Computed values

Within r²SCAN, CrMo in Pm-3m is found to have a n(Mo 4d) per atom summed over filled states of 5.2, a Mo 4d-band center vs. EF (occupied states) of -2.98 eV, a n(Cr 3d) per atom summed over filled states of 5.1 and a Cr 3d-band center vs. EF (occupied states) of -2.32 eV.

Within r2SCAN+U, AlGaCoO4 in P4122 is found to have a n(Co 3d) per atom summed over filled states of 7.2, a band center ε_3d − E_VBM of occupied Co states of -2.38 eV, a n(Ga 4s) per atom summed over filled states of 0.5, a band center ε_4s − E_VBM of occupied Ga states of -6.38 eV, a n(Ga 4p) per atom summed over filled states of 0.7 and a band center ε_4p − E_VBM of occupied Ga states of -4.44 eV.